Computed values

[r2SCAN] tetragonal Zn5SeS4 in I-4m2: bulk modulus = 76 GPa
[r2SCAN] rhombohedral SnCa2GeO6 in R3: shear modulus = 66 GPa, Young's modulus E = 172 GPa